Within r²SCAN shifted to the HSE06 gap, BaCe₂ZnS₅ (I4/mcm, tetragonal) is found to have a RI (long-wavelength limit) of 2.38, a clamped-ion dielectric permittivity ε(∞) of 5.65, a n at 589 nm of 2.52, a birefringence in the long-wavelength limit of 0.071, a birefringence (λ = 589 nm) of 0.168 and a direct optical absorption onset E_onset at 1 μm⁻¹ of 2.28 eV.
Within r²SCAN shifted to the HSE06 gap, Zr2TiPd4Sb4 (I-42m) is found to have a RI (long-wavelength limit) of 4.17, a clamped-ion dielectric permittivity ε(∞) of 17.4, a n at 589 nm of 4.96, a birefringence in the long-wavelength limit of 0.060, a birefringence (λ = 589 nm) of 0.198 and a direct optical absorption onset E_onset at 1 μm⁻¹ of 1.42 eV.
Within r²SCAN shifted to the HSE06 gap with spin–orbit coupling, LiSrIrH₆ (F-43m, cubic) is found to have a RI (long-wavelength limit) of 1.94, a clamped-ion dielectric permittivity ε(∞) of 3.75, a n at 589 nm of 1.98, an Abbe number of 32, a direct optical absorption onset E_onset at 1 μm⁻¹ of 5.18 eV and a calculated energy difference ΔE (absorption onset minus band gap) of 0.70 eV.
Within r²SCAN+U shifted to the HSE06 gap, Na3Ni3IO8 (R-3m) is found to have a RI (long-wavelength limit) of 1.83, a clamped-ion dielectric permittivity ε(∞) of 3.35, a n at 589 nm of 1.87, a birefringence in the long-wavelength limit of 0.100, a birefringence (λ = 589 nm) of 0.116 and a direct optical absorption onset E_onset at 1 μm⁻¹ of 3.36 eV.
Tl₂TiI₄Br₂ (C2/m, monoclinic) was studied in r²SCAN+rVV10 shifted to the HSE06 gap, where its RI (long-wavelength limit) equals 2.55, its clamped-ion dielectric permittivity ε(∞) equals 6.48, its n at 589 nm equals 3.30, its birefringence in the long-wavelength limit equals 0.085, its birefringence (λ = 589 nm) equals 0.328 and its direct optical absorption onset E_onset at 1 μm⁻¹ equals 1.98 eV.
Within r²SCAN+rVV10 shifted to the HSE06 gap, CaBiS₂Cl (C2/m, monoclinic) is found to have a RI (long-wavelength limit) of 2.43, a clamped-ion dielectric permittivity ε(∞) of 5.92, a n at 589 nm of 2.60, a birefringence in the long-wavelength limit of 0.297, a birefringence (λ = 589 nm) of 0.398 and an Abbe number of 11.
Within r²SCAN+rVV10 shifted to the HSE06 gap, TlMnScTe₃ (Cmcm, orthorhombic) is found to have a RI (long-wavelength limit) of 3.15, a clamped-ion dielectric permittivity ε(∞) of 9.91, a n at 589 nm of 4.20, a birefringence in the long-wavelength limit of 0.183, a birefringence (λ = 589 nm) of 0.850 and a direct optical absorption onset E_onset at 1 μm⁻¹ of 1.90 eV.
Within r²SCAN+rVV10 shifted to the HSE06 gap, BaSrCdAsP (Cmc2₁, orthorhombic) is found to have a RI (long-wavelength limit) of 2.95, a clamped-ion dielectric permittivity ε(∞) of 8.70, a n at 589 nm of 3.58, a birefringence in the long-wavelength limit of 0.054, a birefringence (λ = 589 nm) of 0.274 and a direct optical absorption onset E_onset at 1 μm⁻¹ of 1.62 eV.